Simulation summary

## CrFr4Po4 [I-42m, no. 121]
r2SCAN+rVV10 results
mean Bader basin volume (Fr): 48.9 Å³
mean Bader basin volume (Cr): 15.0 Å³
mean Bader basin volume (Po): 63.4 Å³

## SrIr2Ga2B [P4/mmm]
r2SCAN meta-GGA results
mean Bader basin volume (Sr): 17.6 Å³
mean Bader basin volume (Ir): 20.5 Å³
mean Bader basin volume (Ga): 17.3 Å³
mean Bader basin volume (B): 8.1 Å³

## Pt2VNb [P4/mmm, no. 123]
r2SCAN meta-GGA results
mean Bader basin volume (Nb): 12.9 Å³
mean Bader basin volume (V): 10.1 Å³
mean Bader basin volume (Pt): 18.7 Å³

## Na4ScPa3Te8 [R-3m]
r2SCAN+rVV10 results
mean Bader basin volume (Na): 9.9 Å³
mean Bader basin volume (Sc): 12.5 Å³
mean Bader basin volume (Pa): 24.3 Å³
mean Bader basin volume (Te): 45.8 Å³

## ReTlF6 [C2/m, no. 12]
r2SCAN meta-GGA results
mean Bader basin volume (Tl): 28.5 Å³
mean Bader basin volume (Re): 10.2 Å³
mean Bader basin volume (F): 15.6 Å³

## PtNiVNb [Pmmm, no. 47]
r2SCAN meta-GGA results
mean Bader basin volume (Nb): 13.4 Å³
mean Bader basin volume (V): 10.2 Å³
mean Bader basin volume (Ni): 12.6 Å³
mean Bader basin volume (Pt): 19.8 Å³

## AuSrF6 [P-1, no. 2]
r2SCAN meta-GGA results
mean Bader basin volume (Sr): 16.6 Å³
mean Bader basin volume (Au): 13.1 Å³
mean Bader basin volume (F): 12.7 Å³

## Cm(OH)3 [P6_3/m, no. 176]
r2SCAN meta-GGA results
mean Bader basin volume (Cm): 16.1 Å³
mean Bader basin volume (O): 13.6 Å³
mean Bader basin volume (H): 3.0 Å³

## CdBaP2O7 [P-1, no. 2]
r2SCAN meta-GGA results
mean Bader basin volume (Ba): 23.8 Å³
mean Bader basin volume (Cd): 14.6 Å³
mean Bader basin volume (P): 2.8 Å³
mean Bader basin volume (O): 15.1 Å³

## GeTa2O6 [Cc, no. 9]
r2SCAN meta-GGA results
mean Bader basin volume (Ge): 17.4 Å³
mean Bader basin volume (Ta): 9.2 Å³
mean Bader basin volume (O): 13.0 Å³

## HfN [P6_3/mmc, no. 194]
r2SCAN meta-GGA results
mean Bader basin volume (Hf): 11.5 Å³
mean Bader basin volume (N): 11.7 Å³

## GaCo2Li3O6 [P-3m1, no. 164]
r2SCAN+U results
mean Bader basin volume (Li): 2.9 Å³
mean Bader basin volume (Co): 7.2 Å³
mean Bader basin volume (Ga): 6.6 Å³
mean Bader basin volume (O): 11.5 Å³

## IrMgLa2Sr [P4/mmm, no. 123]
r2SCAN meta-GGA results
mean Bader basin volume (Sr): 30.1 Å³
mean Bader basin volume (La): 35.5 Å³
mean Bader basin volume (Mg): 17.0 Å³
mean Bader basin volume (Ir): 51.6 Å³

## Nb2TaHf [P4/mmm, no. 123]
r2SCAN meta-GGA results
mean Bader basin volume (Hf): 17.9 Å³
mean Bader basin volume (Ta): 19.0 Å³
mean Bader basin volume (Nb): 19.7 Å³

## Ga7Zn2Y3 [Cmmm, no. 65]
r2SCAN meta-GGA results
mean Bader basin volume (Y): 16.4 Å³
mean Bader basin volume (Zn): 17.6 Å³
mean Bader basin volume (Ga): 20.8 Å³

## TiHf3Sc4N8 [R-3m, no. 166]
r2SCAN meta-GGA results
mean Bader basin volume (Sc): 8.8 Å³
mean Bader basin volume (Hf): 10.6 Å³
mean Bader basin volume (Ti): 8.5 Å³
mean Bader basin volume (N): 13.0 Å³

## V23C6 [Fm-3m, no. 225]
r2SCAN meta-GGA results
mean Bader basin volume (V): 11.4 Å³
mean Bader basin volume (C): 11.1 Å³

## CuScSnS3 [P21/m]
r2SCAN meta-GGA results
mean Bader basin volume (Cu): 12.4 Å³
mean Bader basin volume (Sc): 10.2 Å³
mean Bader basin volume (Sn): 22.5 Å³
mean Bader basin volume (S): 25.1 Å³

## K4MnF6 [R-3c]
r2SCAN+U results
mean Bader basin volume (K): 19.2 Å³
mean Bader basin volume (Mn): 9.6 Å³
mean Bader basin volume (F): 16.3 Å³

## CoHf6N4 [Cmcm]
r2SCAN meta-GGA results
mean Bader basin volume (Co): 20.7 Å³
mean Bader basin volume (Hf): 12.9 Å³
mean Bader basin volume (N): 12.2 Å³

## YGaAl2 [Cmcm]
r2SCAN meta-GGA results
mean Bader basin volume (Y): 16.6 Å³
mean Bader basin volume (Ga): 26.2 Å³
mean Bader basin volume (Al): 19.7 Å³

## Y2Rh5As2 [P4/mmm]
r2SCAN meta-GGA results
mean Bader basin volume (Y): 14.0 Å³
mean Bader basin volume (Rh): 18.5 Å³
mean Bader basin volume (As): 16.6 Å³

## Tl4K3RbBr8 [R-3m, no. 166]
r2SCAN+rVV10 results
mean Bader basin volume (Rb): 28.0 Å³
mean Bader basin volume (K): 22.1 Å³
mean Bader basin volume (Tl): 33.6 Å³
mean Bader basin volume (Br): 43.8 Å³

## BiAlNi2Hf2 [I-42d, no. 122]
r2SCAN meta-GGA results
mean Bader basin volume (Hf): 15.4 Å³
mean Bader basin volume (Ni): 21.2 Å³
mean Bader basin volume (Al): 10.9 Å³
mean Bader basin volume (Bi): 26.8 Å³

## half-Heusler BiNiGd
r2SCAN meta-GGA results
mean Bader basin volume (Gd): 18.4 Å³
mean Bader basin volume (Ni): 17.6 Å³
mean Bader basin volume (Bi): 32.4 Å³

## Bi4Mg5Ca [P-3m1, no. 164]
r2SCAN+rVV10 results
mean Bader basin volume (Ca): 15.7 Å³
mean Bader basin volume (Mg): 8.2 Å³
mean Bader basin volume (Bi): 57.5 Å³

## CuZr4Mg [P4/mmm, no. 123]
r2SCAN meta-GGA results
mean Bader basin volume (Mg): 11.4 Å³
mean Bader basin volume (Zr): 24.2 Å³
mean Bader basin volume (Cu): 19.5 Å³

## Ag2MnSnCl6 [R-3]
r2SCAN+U+rVV10 results
mean Bader basin volume (Ag): 19.7 Å³
mean Bader basin volume (Mn): 11.3 Å³
mean Bader basin volume (Sn): 21.9 Å³
mean Bader basin volume (Cl): 29.0 Å³

## Mg3Pd12Al [P4/mmm]
r2SCAN meta-GGA results
mean Bader basin volume (Mg): 5.4 Å³
mean Bader basin volume (Pd): 18.1 Å³
mean Bader basin volume (Al): 7.0 Å³

## Bi3Sn3La8 [C2, no. 5]
r2SCAN+rVV10 results
mean Bader basin volume (La): 26.4 Å³
mean Bader basin volume (Sn): 43.1 Å³
mean Bader basin volume (Bi): 44.1 Å³

## SnCsSbSe3 [P2_1/m, no. 11]
r2SCAN+rVV10 results
mean Bader basin volume (Cs): 38.6 Å³
mean Bader basin volume (Sn): 25.0 Å³
mean Bader basin volume (Sb): 22.0 Å³
mean Bader basin volume (Se): 36.8 Å³

## Zn3Pd2Sr [Cmcm, no. 63]
r2SCAN meta-GGA results
mean Bader basin volume (Sr): 20.1 Å³
mean Bader basin volume (Pd): 21.5 Å³
mean Bader basin volume (Zn): 17.0 Å³